We ran r2SCAN on C_i in Fe4AlSi3 (#123) and found that its C binding energy (one added atom) is -2.28 eV, its volume change on inserting one C atom is 9.4 Å^3 and its M_tot(host cell + one C atom) − M_tot(host cell) is 0.00 Bohr magnetons.